r2SCAN run on SbSe2 (C2/m) finished: unit cell volume (Z = 8) = 694.6 Å³
r2SCANh run on Ga8Cd7MgP8S8 (P1) finished: unit cell volume = 713.0 Å³, number of formula units Z = 1
PBE+D3(BJ) run on MoWV2S8 (Pmm2) finished: unit cell volume = 202.2 Å³, number of formula units Z = 1, volume per atom = 16.85 Å³
r2SCAN run on In3AuPd2Mg3 (P-62m) finished: unit cell volume (Z = 1) = 167.9 Å³
r2SCAN run on magnesite (MgCO3) (R-3c) finished: unit cell volume (hexagonal axes, Z = 6) = 276.9 Å³
PET-OMat-S (machine-learned potential) run on AlKSeTe (P2221) finished: unit cell volume (Z = 4) = 540.3 Å³
r2SCAN run on AuZrCaLi (F-43m) finished: unit cell volume = 341.7 Å³, number of atoms in the cell = 16, volume per atom = 21.36 Å³
rSCAN run on MoV2Nb (F-43m) finished: unit cell volume (Z = 4) = 239.7 Å³
rSCAN run on W2VTi (F-43m) finished: unit cell volume (16 atoms) = 244.5 Å³
r2SCAN run on SnIrNiMnV4 (R-3m) finished: unit cell volume (hexagonal axes) = 3410 Å³, number of formula units Z = 30
PBEsol run on Mn7As2P2 (Amm2) finished: unit cell volume = 269.6 Å³, number of atoms in the cell = 22, volume per atom = 12.26 Å³
HSE06 run on CaCuAl6 (P4/mmm) finished: unit cell volume (8 atoms) = 151.1 Å³
r2SCAN run on VAg2LiO4 (P42/mcm) finished: unit cell volume (16 atoms) = 212.2 Å³
vdW-DF-cx run on Cs3PBr6 (Fm-3m) finished: unit cell volume (Z = 4) = 1550 Å³
r2SCAN run on pyrite FeS2 (Pa-3) finished: unit cell volume (12 atoms) = 157.7 Å³
r2SCAN+rVV10 run on Cs8CrO5N9F (P1) finished: unit cell volume (Z = 1) = 551.8 Å³, volume per atom = 22.99 Å³
r2SCAN run on Pd2ZrCa (P4/mmm) finished: unit cell volume = 82.33 Å³, number of formula units Z = 1
r2SCAN-L run on CuZn2As (Fm-3m) finished: unit cell volume = 249.9 Å³, number of atoms in the cell = 16
PBEsol+D3(BJ) run on MgLiP (R-3m) finished: unit cell volume (hexagonal axes, Z = 6) = 310.3 Å³
LDA run on GeBiSbS4 (I-4m2) finished: unit cell volume (14 atoms) = 318.7 Å³
BEEF-vdW run on Nb2MgB6 (P6/mmm) finished: unit cell volume (9 atoms) = 82.96 Å³
BLYP run on CsCl-type AuCs finished: unit cell volume (2 atoms) = 93.99 Å³
r2SCAN run on Al5GaN4P2 (P3m1) finished: unit cell volume (12 atoms) = 159.4 Å³
PBEsol run on Al4Ga3InAs8 (R3m) finished: unit cell volume (hexagonal axes) = 1123 Å³, number of formula units Z = 3
r2SCAN run on ErAs (Fm-3m) finished: unit cell volume = 189.8 Å³, number of atoms in the cell = 8
LDA run on InNi4Sb (C2/m) finished: unit cell volume (12 atoms) = 157.8 Å³
PBEsol run on PbCa (P4/mmm) finished: unit cell volume = 57.42 Å³, number of atoms in the cell = 2
rev-vdW-DF2 run on GaCa3N3 (P4/mmm) finished: unit cell volume = 114.2 Å³, number of formula units Z = 1, volume per atom = 16.31 Å³
r2SCAN run on NbTaK2O6 (I4mm) finished: unit cell volume = 257.0 Å³, number of atoms in the cell = 20, volume per atom = 12.85 Å³
PBEsol run on NaBrF2 (P63/mmc) finished: unit cell volume = 146.3 Å³, number of formula units Z = 2
PBEsol run on SnIn2MgAs4 (P1) finished: unit cell volume = 446.6 Å³, number of formula units Z = 2, volume per atom = 27.91 Å³
r2SCAN run on InAgNi2 (P-6m2) finished: unit cell volume (12 atoms) = 193.9 Å³